Simulation summary

tetragonal Nb3Te2 [I4/mmm]
functional: rev-vdW-DF2
cell volume: 224.3 Å³
number of atoms in the cell: 10

orthorhombic RhIrB2 [Pmma]
functional: DFT (r2SCAN)
cell volume (Z = 2): 88.56 Å³

monoclinic MnCoGeSi [P2_1]
functional: MACE-MPA-0 (machine-learned potential)
cell volume: 95.21 Å³
number of atoms in the cell: 8
volume per atom: 11.90 Å³

PtAuSn6Bi2 [C2]
functional: DFT (PBEsol)
cell volume: 505.9 Å³
number of atoms in the cell: 20

trigonal Mn2AtCl3 [P-3m1]
functional: r2SCAN+U+rVV10
cell volume (12 atoms): 326.3 Å³

rhombohedral Cs3Y3PuO8 [R-3m]
functional: r2SCAN+U
cell volume (hexagonal axes, 45 atoms): 889.6 Å³

hexagonal Sc10Ge3Te3 [P-62m]
functional: DFT (r2SCAN)
cell volume: 341.3 Å³
number of atoms in the cell: 16

ZrMoN [P4/nmm]
functional: optB88-vdW
cell volume (Z = 2): 82.29 Å³
volume per atom: 13.71 Å³

BaB2O4 [Pbcn]
functional: r2SCAN+rVV10
cell volume (Z = 4): 386.7 Å³

trigonal CsRbPtC2 [P3m1]
functional: N12
cell volume (Z = 1): 138.8 Å³
volume per atom: 27.75 Å³

rhombohedral Ag2Zn(CO3)2 [R-3]
functional: r2SCAN+rVV10
cell volume (hexagonal axes, 33 atoms): 359.7 Å³

Mn2ZnO4 [I41/a]
functional: DFT (PBEsol)
remark: not the ground state
cell volume (Z = 4): 296.2 Å³